Calculated properties

La2Rh4FeSb3 in P-4m2, No. 115, lattice fixed to that of La2Rh4FeAs3; r2SCAN; elastic constant C13 208.5 GPa; elastic constant C33 313.1 GPa; elastic constant C44 71.78 GPa; largest spin moment on one atom 3.016 μB; Poisson's ratio (Hill average) 0.375; longitudinal speed of sound in a polycrystal 5.527 km/s
Ni4Ir2Pt3 in C2/m; r2SCAN; electrons per atom (filled shells, Ni 3d) 8.7; band centre from the Fermi level (filled shells, Ni 3d) -2.20 eV; electrons per atom (filled shells, Ir 5d) 7.9; band centre from the Fermi level (filled shells, Ir 5d) -3.59 eV; electrons per atom (filled shells, Pt 5d) 9.0; band centre from the Fermi level (filled shells, Pt 5d) -3.81 eV
VTaCSe2 in P3m1, No. 156, (11-20) plane strained biaxially by -0.75%; HSE06+D3(BJ); density of states within about 0.2 eV of the Fermi level 0.145 states/eV per atom; energy relative to the unstrained cell 1.222 meV/atom; mean in-plane stress, positive in tension -1.862 GPa
GeF4 in I-43m; r2SCAN+rVV10 shifted to the HSE06 gap; onset of direct absorption at 10 per μm 8.43 eV; direct absorption at 589 nm 0.00 per μm; efficiency of an ideal solar cell 0.5 μm thick by direct absorption 0.0 %
LaAg(CO3)2 in C2/c, No. 15, electron transport; r2SCAN + spin-orbit coupling; highest power factor over relaxation time (300 K) 3.8 ×10¹⁰ W/(m K² s); highest power factor over relaxation time (600 K) 10 ×10¹⁰ W/(m K² s); highest power factor over relaxation time (900 K) 16 ×10¹⁰ W/(m K² s)
amorphous Y40O60 (at.%), missing Y atom, site average; HSE06 (remark: this method missed its lab check; a learned potential made the glass); vertical level above valence band (charge -2 to -3) 3.41 eV; vertical level below conduction band (charge -2 to -3) 1.75 eV; vertical level above valence band (charge -3 to -2) 0.34 eV; vertical level below conduction band (charge -3 to -2) 4.83 eV
ZnInAlSe4 in I-4; r2SCAN+rVV10; shear modulus 24.2 GPa; Young's modulus 61.2 GPa; Poisson ratio 0.27; density 4.93 g/cm³; hydrostatic bulk modulus 43.7 GPa; universal anisotropy index 1.1
BaAg2SiTeSe3 in P1; r2SCAN+rVV10; calculated least direct gap with spin-orbit coupling 0.69 eV
NbNiSi2 in P4/nmm, No. 129; r2SCAN (remark: the magnetic order is undecided); largest atomic moment 0.43 μB; magnetisation 0.00 T; size of the spin polarisation at Fermi level 0.00 %; lead of parallel spins over the best other order -2 meV per magnetic atom
2H-CuScO2, Cu interstitial; r2SCAN with HSE06 band edges (remark: further charges may be stable); transition level above valence band (+1/-1) 2.62 eV; transition level below conduction band (+1/-1) 1.04 eV
Sr2ZnO2BrCl in I4mm, No. 107; r2SCAN; r2SCAN gap without the coupling 2.25 eV
Sr2BiRhO6 in C2/m; r2SCAN (remark: has imaginary modes); most imaginary phonon frequency -75 cm-1
Ge2SeS in Pmc2_1, No. 26, F at the S position, under the most favorable growth conditions for the defect; r2SCAN+rVV10 with HSE06 band edges; formation energy with Fermi level in mid gap 1.35 eV
ScFePt6 in P4/mmm; r2SCAN; interband ε2 (0.5 eV) 34; interband ε2 (0.75 eV) 37; interband ε2 (1 eV) 39; interband ε2 (1.25 eV) 39; interband ε2 (1.5 eV) 36; interband ε2 (2 eV) 36
LaRhPdGe2 in P4/nmm, No. 129; r2SCAN; absorption of a small sphere in water (400 to 700 nm) 20 μm²/μm³; absorption of a small sphere in water (700 to 1350 nm) 6.3 μm²/μm³
VRh2Ir in Ama2, No. 40; r2SCAN (remark: metallic, and in good metals electrons carry most of the heat); electronic thermal conductivity by Wiedemann Franz at 300 K 58 W/(m K); bulk over shear modulus 1.90; longitudinal sound speed 6.11 km/s; transverse sound speed 3.40 km/s; mean sound speed 3.79 km/s; Debye temperature 473 K; minimum lattice thermal conductivity 1.3 W/(m K)
Zr4O in Pm-3m, No. 221; r2SCAN; lattice constant a 4.550 Å; density 6.716 g/cm³; mean distance to the nearest neighbour 2.463 Å
NaNb2O4(AsO4) in P21/c; r2SCAN; energy above hull 0.0 meV/atom; cohesive energy 5.69 eV/atom; density 4.38 g/cm³
V2CoRhGe2 in Pm, No. 6; r2SCAN shifted to the HSE06 gap; calculated onset above band gap 0.30 eV; onset of direct absorption at 10 per μm 2.02 eV; direct absorption at 589 nm 24 per μm; efficiency of an ideal solar cell 0.5 μm thick by direct absorption 24.6 %
K2RhOs3O12 in R-3m, No. 166; r2SCAN; states at the Fermi level per eV per atom of its element (Rh 4d) 0.41; states at the Fermi level per eV per atom of its element (Os 5d) 0.97; states at the Fermi level per eV per atom of its element (O 2p) 0.24
trigonal CaZn2As2(0001) on cubic GaAs(111)A, lattice match 2; r2SCAN+rVV10 with HSE06 band edges; valence offset (film less substrate) 0.335 eV; conduction offset (film less substrate) 0.243 eV
Rb2KNaH4 in Cmcm, No. 63; r2SCAN; electrons per atom (filled shells, Rb 4p) 6.0; band centre from the valence band top (filled shells, Rb 4p) -10.53 eV; electrons per atom (filled shells, K 3p) 6.0; band centre from the valence band top (filled shells, K 3p) -13.76 eV; electrons per atom (filled shells, H 1s) 1.6; band centre from the valence band top (filled shells, H 1s) -0.70 eV
SrBeGeO4 in I-4, No. 82; r2SCAN; hole mass (in the ab plane) 4.7 m_e; hole mass (along c) 4.5 m_e
FeAsSe in P21/c; r2SCAN; field gradient Vzz (Se) -11.4 ×10²¹ V/m²; field gradient's asymmetry (Se) 0.29
Cs4ThO4 in C2/m, No. 12; r2SCAN+rVV10; mean Bader basin volume (Cs) 34.6 Å³; mean Bader basin volume (Th) 19.1 Å³; mean Bader basin volume (O) 16.6 Å³
La4IrPt in C2/m; r2SCAN; electrons per atom (filled shells, Pt 5d) 8.8; band centre from the Fermi level (filled shells, Pt 5d) -3.77 eV
CuAuSn in I4/mmm, No. 139, uniaxial strain ε = +1.5% along [110]; MACE-MPA-0 (machine-learned potential) (remark: without LO-TO splitting); highest zone-center phonon 160 cm-1
La8IrPd2 in C2/m; r2SCAN; states at Fermi level with spin-orbit coupling 0.92 per eV per atom
CsInS2 in R-3m, No. 166; MACE-MPA-0 (machine-learned potential); lowest optical phonon at the zone centre (negative if imaginary) 54.44 cm⁻¹
sulvanite-type Cu3NbS4, Cu on the Nb site, under the most favorable growth conditions for the defect; r2SCAN with HSE06 band edges; formation energy with Fermi level at valence band top (charge -1) 2.63 eV; formation energy with Fermi level at valence band top (charge -2) 4.85 eV; formation energy with Fermi level at valence band top (charge -3) 7.86 eV
Ca4Sc3N5 in R-3m, No. 166; r2SCAN; formation energy -1.5 eV/atom
Fe3CoSi4 in R3, No. 146; AM05; density of states within about 0.4 eV of the Fermi level 0.803 states/eV per atom; spin polarisation near the Fermi level -6.93 %; largest spin moment on one atom 0.503 μB